Q: What does rev-vdW-DF2 give for CsCdTlCl₆ [P312]?
A: The elastic modulus C33 is 12.31 GPa, the elastic modulus C44 is 7.09 GPa, the Hill-averaged Poisson ratio is 0.346, the polycrystalline P-wave velocity is 2.481 km s⁻¹, the shear sound speed (polycrystalline) is 1.204 km s⁻¹ and the Debye temperature from elastic wave velocities is 123.3 K.

Task: estimate the PBEsol result for Ru2NiAl3 [P-3m1] (+1.5% biaxial strain in the (0001) plane).
Answer: lowest zone-center optical phonon frequency (negative if imaginary) 178.5 cm⁻¹

Q: What does r2SCAN give for Cs₂RbIF₆ [P-1]?
A: The per-atom electron population of the occupied F(2p) states is 5.6 and the VBM-referenced center of mass of the occupied F 2p partial DOS is -2.62 eV.

Q: What does r2SCAN give for HoCuPb [P63/mmc]?
A: The unscreened Drude ħω_p is 3.24 eV, the lowest bare plasma energy over all polarisations is 2.29 eV, the lowest plasmon energy is 13.69 eV, the negative of the ratio of the real to the imaginary part of the permittivity at 633 nm is 0.26, the αs (opaque sample) is 46 % and the T_lum (film thickness 10 nm) is 32 %.

Task: estimate the r2SCAN result for Nb₂Mn₃Pt [P6₃/mmc].
Answer: size of the spin moment per niobium atom with spin-orbit interaction included 0.20 μB

Task: estimate the HSE06 result for Be₅STe₄ [Imm2].
Answer: cell length a 3.880 Å, unit-cell parameter b 19.41 Å, c 5.458 Å, D_calc 4.748 g cm⁻³, mean nearest-neighbour distance 2.305 Å and average Be nearest-neighbor distance 2.258 Å

Q: What does HSE06 give for CdSiN₂ [R-3m] (constrained to the CdCN₂ lattice)?
A: The calculated VBM–CBM gap is 0.00 eV.

Task: estimate the EAM (force field) result for L1₂-ordered Pt₃Ag ((001) biaxial strain, ε = +0.8%) (remark: without LO-TO splitting).
Answer: highest optical phonon frequency at Γ 187 cm⁻¹

Q: What does r2SCAN+rVV10 give for Ta2NbTe2 [I4/mmm]?
A: The cell volume per atom is 22.4 Å3/atom.

Task: estimate the PBEsol+DMFT result for orthorhombic copper germanate (+4.5% [001]/[100] shear strain).
Answer: largest long-lived d-shell local moment in the paramagnetic state 0.899 μB and maximum equal-time d-shell moment 0.957 μB

Q: What does r2SCAN+rVV10 give for C15b ZrNi₅ (remark: doubtful: the cells may be in different spin or electronic states, so their differences needn't come from the stated change)?
A: The density of states within about 0.2 eV of the Fermi energy is 0.760 states/eV per atom.

Task: estimate the r2SCAN shifted to the HSE06 gap result for PtSi₄P₄ [P1].
Answer: refractive index for 589 nm light polarised at an angle of 12° to the b-axis 3.74, index of refraction at 589 nm for light polarized 35° from the c-axis 3.73 and index of refraction at 589 nm for light polarized 55° from the c-axis 4.11

Q: What does r2SCAN+rVV10 give for TlSrLaBr₆ [P-31c]?
A: The principal component of the electric field gradient at the lanthanum site is 1.64 ×10²¹ V/m², the EFG asymmetry parameter η at the La site is 0.00, the La NQCC (absolute value) is 8.17 MHz, the max. NQR freq. (La) is 1.75 MHz, the principal component of the electric field gradient at the bromine site is -6.98 ×10²¹ V/m² and the EFG asymmetry parameter η at the Br site is 0.57.

Task: estimate the PET-MAD-S 1.6 (machine-learned potential) result for RbKAgAs [P2₁/m].
Answer: incompressibility 22 GPa

Q: What does PBEsol+D3(BJ) give for SC16 gallium arsenide ((111) biaxial strain, ε = +2.25%)?
A: The E_strained − E_unstrained is 9.231 meV per atom and the average in-plane stress (σxx + σyy)/2 (tensile > 0) is 3.176 GPa.

Task: estimate the r2SCAN+rVV10 shifted to the HSE06 gap result for Rb₂LiGdI₆ [Fm-3m].
Answer: refractive index extrapolated to infinite wavelength 1.88, ε∞ 3.54, n at 589 nm 1.94, Abbe value 23, direct absorption edge (α = 1 μm⁻¹) 3.84 eV and calculated absorption onset relative to the band gap 0.08 eV

Q: What does r2SCAN give for Sc₂Rh₅Sn [Pbam]?
A: The average interband ε₂ between 800 and 2500 nm is 38.

Task: estimate the r2SCAN+rVV10 result for palladium sulfite [P2₁/m].
Answer: energy per unit area required to peel a layer from the bulk 19.0 meV/Å^2, layer exfoliation energy (ΔE_exf) 61 meV per atom, IE (monolayer) 7.21 eV and monolayer electron affinity 5.88 eV

Q: What does r2SCAN give for K2Hg(SeO3)2 [R-3m]?
A: The cell volume per atom is 16.5 Å3/atom.

Task: estimate the r2SCAN result for post-perovskite CaPtO₃ (130) (top layer CaO, then 2 O).
Answer: unoccupied surface-state depth (Ec − Ess) 1.12 eV and scalar surface stress ½ Tr f (positive if tensile) 2.0 N/m

Q: What does r2SCAN give for the Ta₃Sn/F-terminated diamond(111) interface?
A: The interface energy is -3.93 J m⁻².

Q: What does r2SCAN+rVV10 give for Cs₃Ca₂NpS₆ [C2/m]?
A: The electron m* at 19° relative to [10−1] is 2.4 m_e, the electron effective mass along [010] is 3.9 m_e and the electron m* at 10° relative to [101] is 12 m_e.

Task: estimate the r2SCAN result for Na₂MnTi₂Se₆ [C2/m].
Answer: heat of formation -1.26 eV atom⁻¹

Q: What does the Bethe-Salpeter equation for an X-ray absorption spectrum (on r2SCAN's bands) give for Hf₂(CN₂)N₂ [P-3m1] (remark: at one of N's 2 sites)?
A: The Bethe–Salpeter N 1s photoabsorption cross section at the lowest-energy peak is 3.80 Mb.